DFT results

Cs3NiO2 (space group P42/mnm, No. 136) by PBEsol => total spin moment per formula unit 1.00 μB
K3Tm(PO4)2 (space group P21/m) by r2SCAN (remark: 4f moments left out) => net magnetic moment 0.00 μB per formula unit
Dy3Al5O12 (space group Ia-3d, No. 230) by r2SCAN (remark: 4f moments left out) => magnetic moment per formula unit 0.00 μB
MgIr4Al3 (space group P4/mmm, No. 123) by r2SCAN => total spin moment 0.00 μB per formula unit
Ba3Y2O5F2 (space group I4/mmm, No. 139) by r2SCAN => magnetic moment 0.00 μB per formula unit
MgTaCo6 (space group P4/mmm, No. 123) by r2SCAN (remark: another spin order may be lower) => magnetic moment 6.81 μB/formula unit
NiAs-type TiSb (space group P63/mmc) by r2SCAN (remark: the magnetic order is undecided) => net magnetic moment 0.00 μB/formula unit
Mn6ZnSnN2 (space group P4/mmm, No. 123) by MS1 (remark: another spin order may be lower) => total spin moment 18.76 μB per formula unit
CsAgF5 (space group Ima2, No. 46) by r²SCAN+rVV10 (remark: the magnetic order is undecided) => net moment per formula unit 1.00 μB
β-tungsten monoboride by optB86b-vdW => total spin moment 0.00 μB/formula unit
MnTi3O4F6 (space group Fm-3m, No. 225) by r2SCAN => total spin moment per formula unit 0.00 μB
Hf2Ti3Ga4 (space group P21/c, No. 14) by r2SCAN => magnetic moment per formula unit 0.00 μB
Cu2MgGeSe4 (space group I-4, No. 82) by r²SCAN+rVV10 => magnetic moment per formula unit 0.00 μB
Mg2InSbO6 (space group R3, No. 146) by r²SCAN+rVV10 => magnetic moment 0.00 μB per formula unit
alpha-molybdenum digermanide by r2SCAN => net magnetic moment 0.00 μB per formula unit
CaAuPb (space group Pmmn, No. 59) by r2SCAN => net magnetic moment 0.00 μB per formula unit
FeTaO4 (iron orthotantalate) (space group P2/c, No. 13) by LDA (remark: other calculations of this phase find no net moment) => net magnetic moment 4.99 μB per formula unit
VSi2 (vanadium disilicide) (space group Fm-3m, No. 225) by LDA => total magnetic moment 0.00 μB per formula unit
BaBi3Te3IF4 (space group P3m1) by r²SCAN+rVV10 => magnetic moment 0.00 μB/formula unit
Ta6Os3Cu (space group R3m, No. 160) by PBE => magnetic moment 0.00 μB per formula unit
TiTaN2O (space group Fmmm, No. 69) by PBE (remark: another spin order may be lower) => net magnetic moment 0.99 μB/formula unit
Ti6Pt5Ga (space group C2/m, No. 12) by r2SCAN => total magnetic moment 0.00 μB/formula unit
Sr8Zr3TiGe4O24 (space group Pm-3m) by r2SCAN => total magnetic moment 0.00 μB/formula unit
CaBiO2Br (space group P21/m, No. 11) by r²SCAN+rVV10 => magnetic moment 0.00 μB per formula unit